r2SCAN+rVV10 gives the palladium zirconium chloride PdZr6Cl15 [Im-3m, #229] a wavelength of the dip in R(λ) of 620 nm and a reflectance R(λ_dip) of 14 %.
r²SCAN predicts that the lanthanum thorium nitride LaThN2 [R-3m, #166] has a wavelength of the dip in R(λ) of 600 nm and a reflectance R(λ_dip) of 2 %.